Task: estimate the r2SCAN result for Nb5ScC5 (C2/m, no. 12).
Answer: spectral reflectance R(λ) at 450 nm 46 %, spectral reflectance R(λ) at 550 nm 51 %, spectral reflectance R(λ) at 633 nm 50 % and spectral reflectance R(λ) at 650 nm 50 %

Q: What does r2SCAN give for GaTa4GeC2 (P-6m2, no. 187)?
A: The spectral reflectance R(λ) at 450 nm is 44 %, the spectral reflectance R(λ) at 550 nm is 47 %, the spectral reflectance R(λ) at 633 nm is 52 % and the spectral reflectance R(λ) at 650 nm is 52 %.

Task: estimate the r2SCAN result for TiFeNi2 (P4/mmm).
Answer: spectral reflectance R(λ) at 450 nm 60 %, spectral reflectance R(λ) at 550 nm 65 %, spectral reflectance R(λ) at 633 nm 63 % and spectral reflectance R(λ) at 650 nm 63 %

Task: estimate the r2SCAN result for Fe3Sn2S2 (R-3m).
Answer: spectral reflectance R(λ) at 450 nm 40 %, spectral reflectance R(λ) at 550 nm 51 %, spectral reflectance R(λ) at 633 nm 53 % and spectral reflectance R(λ) at 650 nm 53 %

Task: estimate the r2SCAN result for La2Au4SnBi (P-3m1).
Answer: spectral reflectance R(λ) at 450 nm 50 %, spectral reflectance R(λ) at 550 nm 46 %, spectral reflectance R(λ) at 633 nm 57 % and spectral reflectance R(λ) at 650 nm 58 %

Q: What does r²SCAN+rVV10 give for SbAs (R3m, no. 160)?
A: The spectral reflectance R(λ) at 450 nm is 72 %, the spectral reflectance R(λ) at 550 nm is 64 %, the spectral reflectance R(λ) at 633 nm is 63 % and the spectral reflectance R(λ) at 650 nm is 63 %.

Q: What does r2SCAN give for Sc5CN4 (I4/m, no. 87)?
A: The spectral reflectance R(λ) at 450 nm is 25 %, the spectral reflectance R(λ) at 550 nm is 28 %, the spectral reflectance R(λ) at 633 nm is 31 % and the spectral reflectance R(λ) at 650 nm is 32 %.

Task: estimate the r²SCAN+rVV10 result for Bi4In (C2/m, no. 12).
Answer: spectral reflectance R(λ) at 450 nm 77 %, spectral reflectance R(λ) at 550 nm 78 %, spectral reflectance R(λ) at 633 nm 80 % and spectral reflectance R(λ) at 650 nm 80 %

Q: What does r2SCAN give for Sn2Ir2Ba (P4/nmm, no. 129)?
A: The spectral reflectance R(λ) at 450 nm is 48 %, the spectral reflectance R(λ) at 550 nm is 54 %, the spectral reflectance R(λ) at 633 nm is 49 % and the spectral reflectance R(λ) at 650 nm is 50 %.

Task: estimate the r2SCAN result for AuLaSi2 (Cmcm, no. 63).
Answer: spectral reflectance R(λ) at 450 nm 54 %, spectral reflectance R(λ) at 550 nm 54 %, spectral reflectance R(λ) at 633 nm 52 % and spectral reflectance R(λ) at 650 nm 53 %

Q: What does r2SCAN give for ZnIrGe (P4/nmm, no. 129)?
A: The spectral reflectance R(λ) at 450 nm is 38 %, the spectral reflectance R(λ) at 550 nm is 45 %, the spectral reflectance R(λ) at 633 nm is 42 % and the spectral reflectance R(λ) at 650 nm is 42 %.

Q: What does r2SCAN give for Al4Cr2Hf (I4/mmm, no. 139)?
A: The spectral reflectance R(λ) at 450 nm is 51 %, the spectral reflectance R(λ) at 550 nm is 48 %, the spectral reflectance R(λ) at 633 nm is 52 % and the spectral reflectance R(λ) at 650 nm is 52 %.

Q: What does r2SCAN give for Pt8V (I4/mmm, no. 139)?
A: The spectral reflectance R(λ) at 450 nm is 72 %, the spectral reflectance R(λ) at 550 nm is 75 %, the spectral reflectance R(λ) at 633 nm is 78 % and the spectral reflectance R(λ) at 650 nm is 78 %.

Q: What does r2SCAN give for ZnPd5Sc3 (P6_3/mcm, no. 193)?
A: The spectral reflectance R(λ) at 450 nm is 42 %, the spectral reflectance R(λ) at 550 nm is 43 %, the spectral reflectance R(λ) at 633 nm is 45 % and the spectral reflectance R(λ) at 650 nm is 48 %.

Task: estimate the r2SCAN result for BiPd3As (Immm, no. 71).
Answer: spectral reflectance R(λ) at 450 nm 54 %, spectral reflectance R(λ) at 550 nm 57 %, spectral reflectance R(λ) at 633 nm 61 % and spectral reflectance R(λ) at 650 nm 62 %

Task: estimate the r2SCAN result for YSc2RhGa3Ge2 (Amm2).
Answer: spectral reflectance R(λ) at 450 nm 55 %, spectral reflectance R(λ) at 550 nm 49 %, spectral reflectance R(λ) at 633 nm 50 % and spectral reflectance R(λ) at 650 nm 51 %

Q: What does r2SCAN give for Mn2NiSi (F-43m)?
A: The spectral reflectance R(λ) at 450 nm is 48 %, the spectral reflectance R(λ) at 550 nm is 45 %, the spectral reflectance R(λ) at 633 nm is 41 % and the spectral reflectance R(λ) at 650 nm is 41 %.

Task: estimate the r2SCAN result for InZn2Ni (Cmcm, no. 63).
Answer: spectral reflectance R(λ) at 450 nm 63 %, spectral reflectance R(λ) at 550 nm 60 %, spectral reflectance R(λ) at 633 nm 63 % and spectral reflectance R(λ) at 650 nm 64 %

Task: estimate the r2SCAN result for VTiAs (Pnma, no. 62).
Answer: spectral reflectance R(λ) at 450 nm 52 %, spectral reflectance R(λ) at 550 nm 53 %, spectral reflectance R(λ) at 633 nm 56 % and spectral reflectance R(λ) at 650 nm 56 %

Task: estimate the r2SCAN result for Al7Ag (R-3m, no. 166).
Answer: spectral reflectance R(λ) at 450 nm 87 %, spectral reflectance R(λ) at 550 nm 87 %, spectral reflectance R(λ) at 633 nm 87 % and spectral reflectance R(λ) at 650 nm 87 %

Q: What does r2SCAN give for Ru2Hf3Mg (P4/mmm, no. 123)?
A: The spectral reflectance R(λ) at 450 nm is 49 %, the spectral reflectance R(λ) at 550 nm is 58 %, the spectral reflectance R(λ) at 633 nm is 60 % and the spectral reflectance R(λ) at 650 nm is 61 %.

Task: estimate the r2SCAN result for PdSmAs (P6_3mc, no. 186).
Answer: spectral reflectance R(λ) at 450 nm 39 %, spectral reflectance R(λ) at 550 nm 51 %, spectral reflectance R(λ) at 633 nm 53 % and spectral reflectance R(λ) at 650 nm 54 %

Task: estimate the r2SCAN result for Ni2Mg5Ca (Immm, no. 71).
Answer: spectral reflectance R(λ) at 450 nm 72 %, spectral reflectance R(λ) at 550 nm 67 %, spectral reflectance R(λ) at 633 nm 63 % and spectral reflectance R(λ) at 650 nm 62 %

Task: estimate the r2SCAN result for Al3Pt2NiZrHf2 (Amm2, no. 38).
Answer: spectral reflectance R(λ) at 450 nm 51 %, spectral reflectance R(λ) at 550 nm 54 %, spectral reflectance R(λ) at 633 nm 57 % and spectral reflectance R(λ) at 650 nm 57 %

Task: estimate the r2SCAN result for Al3PdBa2 (P6_3/mmc, no. 194).
Answer: spectral reflectance R(λ) at 450 nm 56 %, spectral reflectance R(λ) at 550 nm 48 %, spectral reflectance R(λ) at 633 nm 48 % and spectral reflectance R(λ) at 650 nm 48 %

Q: What does r2SCAN give for Cu15Au4Ge (P4/mmm)?
A: The spectral reflectance R(λ) at 450 nm is 56 %, the spectral reflectance R(λ) at 550 nm is 64 %, the spectral reflectance R(λ) at 633 nm is 72 % and the spectral reflectance R(λ) at 650 nm is 74 %.

Task: estimate the r2SCAN result for Pd6MgY5 (Immm, no. 71).
Answer: spectral reflectance R(λ) at 450 nm 33 %, spectral reflectance R(λ) at 550 nm 49 %, spectral reflectance R(λ) at 633 nm 68 % and spectral reflectance R(λ) at 650 nm 69 %

Q: What does r2SCAN give for NbSb (Cmcm, no. 63)?
A: The spectral reflectance R(λ) at 450 nm is 47 %, the spectral reflectance R(λ) at 550 nm is 51 %, the spectral reflectance R(λ) at 633 nm is 52 % and the spectral reflectance R(λ) at 650 nm is 52 %.

Q: What does r²SCAN+rVV10 give for Sn2Ba2As2P (C2/m, no. 12)?
A: The spectral reflectance R(λ) at 450 nm is 43 %, the spectral reflectance R(λ) at 550 nm is 41 %, the spectral reflectance R(λ) at 633 nm is 39 % and the spectral reflectance R(λ) at 650 nm is 39 %.

Q: What does r2SCAN give for Au2Er5Sb (I4/mcm, no. 140)?
A: The spectral reflectance R(λ) at 450 nm is 41 %, the spectral reflectance R(λ) at 550 nm is 47 %, the spectral reflectance R(λ) at 633 nm is 54 % and the spectral reflectance R(λ) at 650 nm is 54 %.

Q: What does r2SCAN give for Zn4InAs3 (R-3m)?
A: The spectral reflectance R(λ) at 450 nm is 48 %, the spectral reflectance R(λ) at 550 nm is 46 %, the spectral reflectance R(λ) at 633 nm is 46 % and the spectral reflectance R(λ) at 650 nm is 46 %.

Q: What does r2SCAN give for Zn3NiMg2 (R-3m, no. 166)?
A: The spectral reflectance R(λ) at 450 nm is 62 %, the spectral reflectance R(λ) at 550 nm is 65 %, the spectral reflectance R(λ) at 633 nm is 61 % and the spectral reflectance R(λ) at 650 nm is 61 %.